First-principles data

r2SCAN with HSE06 band edges gives Li substituting for Be in cadmium beryllium sulfide (CdBeS2) (Pna2_1) (in the growth regime where the defect forms most readily) a formation energy in the +1 charge state with the Fermi level at the valence band maximum of 1.10 eV, a formation energy in the 0 charge state with the Fermi level at the valence band maximum of 1.22 eV and a formation energy in the -1 charge state with the Fermi level at the valence band maximum of 1.88 eV.

DFT (r2SCAN) predicts that titanium gallium nitride (Ti4GaN2) (Cmcm) has a per-atom electron population of the occupied Ti(3d) states of 2.7, a mean energy of the filled titanium 3d states measured from the Fermi level of -2.47 eV, a per-atom electron population of the occupied Ga(4s) states of 1.2, a mean energy of the filled gallium 4s states measured from the Fermi level of -7.15 eV, a per-atom electron population of the occupied Ga(4p) states of 2.6 and a mean energy of the filled gallium 4p states measured from the Fermi level of -2.63 eV.

r2SCAN+rVV10 predicts that MoO2Br2 (Cc) (remark: without LO-TO splitting) has a highest Γ-point phonon frequency of 944 cm⁻¹.

DFT (r2SCAN) predicts that rubidium manganese zinc hydride (RbMnZnH6) (P-6m2) has a principal component of the electric field gradient at the hydrogen site of 0.82 ×10²¹ V/m², a η_Q(H) of 0.32, a magnitude of the H quadrupole coupling constant of 0.057 MHz and a highest-frequency H NQR line of 0.047 MHz.

an optimally tuned hybrid (PBE-based) predicts that potassium thallium lanthanum selenide (KTlLa2Se4) (P2/m) has a tuned short-range Fock exchange fraction α of 32.3 % and a mean-square spread of the Wannier orbital chosen for optimal tuning of 3.84 Å².

PET-MAD-S 1.6 (machine-learned potential) gives YNbS4 (P2/c) a K_0 of 79 GPa.

r2SCAN+rVV10 gives In2AsS (P4/mmm) a calculated density of 6.34 g/cm^3, an E_hull (compound itself excluded from the hull) of 75 meV per atom, an E_coh of 3.32 eV per atom and a N(E_F) of 0.22 per eV per atom.

DFT-PBEsol predicts that a (010)-oriented surface of vanadium nickel phosphide (V4Ni2P3) (Amm2) (15.7 Å thick film) has a surface formation energy of 2.4 J/m².

r2SCAN+rVV10 gives Pnma Sb2S3 (100) grown on I4_1/a CaMoO4 (001) a work of interfacial separation of 0.263 J/m², a shortest nearest-neighbour distance across the interface of 2.76 Å and an interface dipole of -0.168 eV.

DFT (r2SCAN) gives barium gallium germanide (Ba2Ga3Ge5) (P-4m2) a wavelength at the reflectance minimum of 660 nm and a reflectivity at the dip wavelength of 58 %.

DFT (r2SCAN) gives a (001)-oriented surface of Cs2TeO4 (Pnma) (O termination above CsTeO) a calculated forbidden gap width at the crystal surface of 3.18 eV.

r2SCAN+rVV10 shifted to the HSE06 gap predicts that lead cadmium iodide (Pb2CdI6) (P-31m) has an energy at which direct absorption first reaches 1 per micrometre of 3.32 eV, a calculated energy difference ΔE (absorption onset minus band gap) of 0.27 eV, an energy at which direct absorption first reaches 10 per micrometre of 3.84 eV, an α_dir(589 nm) of 0.00 per μm and a maximum theoretical PV efficiency for a 0.5-micrometer-thick absorber (direct absorption only) of 1.9 %.